DFT results

1. AuCu3-type YIn3: PBEsol unit-cell volume (Z = 1) 95.21 Å³, volume per atom 23.80 Å³